Computed values

CuAuSn (P4$_2$/mmc, #131) | mBEEF | unit cell volume 112.7 Å³ | number of formula units Z 2